{"compound": "B5P3As2", "space_group": "Imm2, #44", "method": "GFN1-xTB (tight binding)", "volume of the conventional unit cell (20 atoms) [Å³]": 247.7, "volume per atom [Å³]": 12.39}
{"compound": "YRu2NiGa4", "space_group": "R-3m, #166", "method": "SevenNet-l3i5 (machine-learned potential)", "volume of the conventional unit cell (hexagonal axes) [Å³]": 383.1, "number of atoms in the cell": 24}
{"compound": "ThCoB4", "space_group": "Cmmm", "method": "r²SCAN", "volume of the conventional unit cell [Å³]": 254.2, "number of atoms in the cell": 24, "volume per atom [Å³]": 10.59}
{"compound": "Tl2BiP2S7", "space_group": "C2/c, #15", "method": "SCAN", "volume of the conventional unit cell [Å³]": 2519, "number of atoms in the cell": 96, "volume per atom [Å³]": 26.24}
{"compound": "manganese orthotitanate (Mn2TiO4)", "space_group": "Imma, #74", "method": "r²SCAN+U", "volume of the conventional unit cell (28 atoms) [Å³]": 326.8, "volume per atom [Å³]": 11.67}
{"compound": "GdTa3O9", "space_group": "P21/m, #11", "method": "r²SCAN", "volume of the conventional unit cell (26 atoms) [Å³]": 326.8}
{"compound": "defect chalcopyrite zinc thiogallate", "method": "MACE-MPA-0+D3(BJ) (machine-learned potential)", "volume of the conventional unit cell (Z = 2) [Å³]": 292.0}
{"compound": "In4Ga2Al2Sb3As5", "space_group": "Amm2", "method": "MACE-MPA-0 (machine-learned potential)", "volume of the conventional unit cell [Å³]": 920.5, "number of formula units Z": 2}
{"compound": "SnGeTi2O8", "space_group": "P3, #143", "method": "rigid-ion Morse (force field)", "volume of the conventional unit cell [Å³]": 281.0, "number of formula units Z": 1, "volume per atom [Å³]": 23.42}
{"compound": "Li2NbBiO6", "space_group": "R3, #146", "method": "MACE-MPA-0 (machine-learned potential)", "volume of the conventional unit cell (hexagonal axes, Z = 3) [Å³]": 373.3}
{"compound": "Bi2Sb2Te2S", "space_group": "R-3m, #166", "method": "rev-vdW-DF2", "volume of the conventional unit cell (hexagonal axes, 21 atoms) [Å³]": 661.9, "volume per atom [Å³]": 31.52}
{"compound": "Ni2In", "space_group": "Cmcm, #63", "method": "GGA-PBEsol", "volume of the conventional unit cell [Å³]": 160.0, "number of formula units Z": 4}
{"compound": "Pb3STe2", "space_group": "C2/m, #12", "method": "r²SCAN", "volume of the conventional unit cell (Z = 2) [Å³]": 382.8}
{"compound": "HgZnOS", "space_group": "P3m1", "method": "GGA-PBEsol", "volume of the conventional unit cell (4 atoms) [Å³]": 71.10}
{"compound": "K3SmGa3B12S12I", "space_group": "P6322", "method": "r²SCAN+D3", "volume of the conventional unit cell [Å³]": 1319, "number of formula units Z": 2, "volume per atom [Å³]": 20.61}
{"compound": "CdPb3SSeTe2", "space_group": "Fmmm, #69", "method": "r²SCAN", "volume of the conventional unit cell [Å³]": 2010, "number of atoms in the cell": 64, "volume per atom [Å³]": 31.40}
{"compound": "BaCaAu2Si2", "space_group": "Pmm2, #25", "method": "GGA-PBE", "volume of the conventional unit cell [Å³]": 151.8, "number of formula units Z": 1}
{"compound": "Ag3AsSe3", "space_group": "R3c, #161", "method": "r²SCAN", "volume of the conventional unit cell (hexagonal axes, 42 atoms) [Å³]": 1006, "volume per atom [Å³]": 23.96}
{"compound": "TaVO5", "space_group": "P21/m, #11", "method": "SevenNet-l3i5 (machine-learned potential)", "volume of the conventional unit cell [Å³]": 187.2, "number of atoms in the cell": 14, "volume per atom [Å³]": 13.37}
{"compound": "Tl2CaPbBr6", "space_group": "P21/c", "method": "r²SCAN+rVV10", "volume of the conventional unit cell [Å³]": 670.6, "number of atoms in the cell": 20}
{"compound": "Ba24Sr7PrO32", "space_group": "R3m", "method": "r²SCAN0", "volume of the conventional unit cell (hexagonal axes) [Å³]": 3855, "number of atoms in the cell": 192}
{"compound": "CaTiAu2Ge", "space_group": "I-4m2, #119", "method": "optPBE-vdW", "volume of the conventional unit cell (Z = 2) [Å³]": 207.9}
{"compound": "ZrOsFeSn", "space_group": "P-43m, #215", "method": "HSE", "volume of the conventional unit cell [Å³]": 254.0, "number of atoms in the cell": 16}
{"compound": "CsScTe2", "space_group": "P63/mmc, #194", "method": "HSE", "volume of the conventional unit cell (8 atoms) [Å³]": 287.7}